Computed values

Calculations on ScZr2Rh5 (Pbam) with r2SCAN meta-GGA yield a formation energy from the elements of -0.87 eV atom⁻¹.